[r²SCAN with spin-orbit coupling] ScHf2Ga3 (space group Imm2): mean spin splitting at the Fermi level in r2SCAN = 16 meV